First-principles data

Formula & Space group & Functional & Result \\
\hline
SrSeO3 & P21/c & GGA-PBE & mass per unit volume 4.14 g/cm3; formation energy with respect to competing phases 61 meV/atom; cohesive energy 4.55 eV atom⁻¹ \\
Rh$_{6}$Te & No. 123 & GGA-PBE & mass per unit volume 10.95 g/cm3; formation energy with respect to competing phases 125 meV/atom; cohesive energy 5.22 eV atom⁻¹; DOS at the Fermi level 1.27 per eV per atom \\